Simulation summary

r2SCAN run on Cu2HgSnSe2S2 in Fmm2, at 300 K finished: median phonon MFP for thermal transport = 48 nm, median heat-carrier speed = 1.7 km/s, κ-weighted median phonon relaxation time = 27 ps
r2SCAN+U run on hexagonal MnInO₃ in P6₃cm, hexagonal, for T = 300 K finished: median phonon MFP for thermal transport = 33 nm, median heat-carrier speed = 3.1 km/s, κ-weighted median phonon relaxation time = 9.6 ps
r2SCAN+rVV10 run on tetragonal BaTe₃ in P-42₁m, tetragonal, for T = 300 K finished: median phonon MFP for thermal transport = 8.1 nm, median heat-carrier speed = 1.4 km/s, κ-weighted median phonon relaxation time = 5.8 ps
r2SCAN run on orthorhombic Zn₇P₁₀ in Fdd2, orthorhombic, for T = 300 K finished: median phonon MFP for thermal transport = 68 nm, median heat-carrier speed = 3.2 km/s, κ-weighted median phonon relaxation time = 15 ps
r2SCAN run on tetragonal Cu₂BeGeS₄ in I-42m, tetragonal, for T = 300 K finished: median phonon MFP for thermal transport = 130 nm, median heat-carrier speed = 2.9 km/s, κ-weighted median phonon relaxation time = 43 ps
r2SCAN+rVV10 run on orthorhombic BaSrMnS₃ in Pnma, orthorhombic, for T = 300 K finished: median phonon MFP for thermal transport = 32 nm, median heat-carrier speed = 2.4 km/s, κ-weighted median phonon relaxation time = 12 ps
r2SCAN run on hexagonal SrAgP in P6₃/mmc, hexagonal, for T = 300 K finished: median phonon MFP for thermal transport = 14 nm, median heat-carrier speed = 1.8 km/s, κ-weighted median phonon relaxation time = 9.1 ps
r2SCAN run on tetragonal SrCuO₂, for T = 300 K finished: median phonon MFP for thermal transport = 14 nm, median heat-carrier speed = 3.1 km/s, κ-weighted median phonon relaxation time = 5.4 ps